## Mg2MnF6 in P42/mnm
r²SCAN+U results
E_form: -3.54 eV atom⁻¹

## ScTi3Sb4 in C2/m
r²SCAN+rVV10 results
V/N: 22.7 Å³ per atom